DFT results

Compound & Symmetry & System & Functional & Result \\
\hline
YSc$_2$In$_3$Se$_6$ & C2/m & $\mathrm{Zr_{Sc}}$ defect, at the defect's most favorable μ limit & r2SCAN+rVV10 with HSE06 band edges & midgap formation energy 0.51 eV \\
MgHgZn2Te4 & P3m1 & - & HSE & calculated VBM–CBM gap 1.31 eV \\
Ir$_2$CoGe$_4$ & C2/m & - & SevenNet-l3i5 (machine-learned potential) & incompressibility 117 GPa \\
Gd$_2$HgC$_2$ & C2/c & - & r²SCAN & Fermi-level DOS including spin-orbit effects 0.20 per eV per atom \\